* tetragonal LiBe2BO4 [I-4, No. 82], (102) surface: r2SCAN E_surf 1.1 J m-2
* antifluorite disodium sulfide [Fm-3m, No. 225], n-type carriers: HSE06 + SOC thermoelectric power (TEP) at 900 K with doping of 1e+18 per cubic centimetre -486 μV/K, thermoelectric power (TEP) at 900 K with doping of 1e+19 per cubic centimetre -291 μV/K, thermoelectric power (TEP) at 900 K with doping of 1e+20 per cubic centimetre -120 μV/K
* triclinic C10H12AgN3O6 [P-1, No. 2]: r2SCAN+rVV10 hole effective mass m_h* at 2° from [010] 15 m₀, hole mass 10° off the bc-plane normal 40 m₀
* Ta13Nb2 [P42/mnm], (201) surface: PBEsol work function Φ 4.0 eV
* Pd6TlBi11 [Cm]: r2SCAN B_0 53 GPa
* Ga3NP2 [Imm2]: PET-OMAD-S (machine-learned potential) (remark: without LO-TO splitting) highest phonon wavenumber at q = 0 (without LO–TO splitting) 570 cm⁻¹
* kesterite Ag2CdSnS4, (110) surface: the study of adsorption in HSE06+D4 (starting from r2SCAN+rVV10's structures) adsorption energy of sulfur from HSE06 with the D4 dispersion correction 0.33 eV
* orthorhombic silver(I) phosphate [Pmn2_1, No. 31]: r2SCAN specific heat capacity at constant volume c_V (T = 298 K) 0.366 J/g·K